DFT results

Calculations on Na2Li2Cu4S5 (R-3m) (wavelength: 800, thickness: 10) with DFT (r2SCAN) yield a reflectance difference between polarizations at 800 nm of 57 points.